1. B₃Co₁₀Ga (No. 225): r2SCAN meta-GGA total spin moment 12.67 μB per formula unit